| Crystal | Symmetry | Functional | Energy of formation [eV/atom] |
|---|---|---|---|
| Hg1 P2 Sr2 | I4/mmm | BLYP | -1.0 |